Calculated properties

| compound | symmetry | method | electronic DOS at the Fermi energy [per eV per atom] |
|---|---|---|---|
| ScSb2 | Pnma, #62 | r2SCAN | 0.47 |
| TiTaMoRh | F-43m, #216 | r2SCAN | 0.36 |
| Sb5Se5S2 | C2/m, #12 | r2SCAN+rVV10 | 0.19 |
| InZrTe2 | R3m | r2SCAN+rVV10 | 0.59 |
| Sr2RhO4 | I4/mmm, #139 | r2SCAN | 0.30 |
| ZrFePd6 | P4/mmm, #123 | r2SCAN | 0.30 |
| Cu2Au5Zn5 | C2/m, #12 | r2SCAN | 0.24 |
| Ba2PdBi2 | C2/m, #12 | r2SCAN+rVV10 | 0.47 |
| MnTi2Te6 | C2/m, #12 | r2SCAN+rVV10 | 0.34 |
| Hf2WB6 | P6/mmm, #191 | r2SCAN | 0.26 |
| Sc2NbSi2 | P4/mbm, #127 | r2SCAN | 0.35 |
| Y2RuGe | Amm2, #38 | r2SCAN | 0.46 |
| SrPt8P2 | C2/m, #12 | r2SCAN | 0.43 |
| ScZrNiSi2 | C2/m, #12 | r2SCAN | 0.43 |
| CaPdTe | P6_3mc, #186 | r2SCAN | 0.004 |
| Ba2MgFeO6 | Fm-3m, #225 | r2SCAN+U | 0.45 |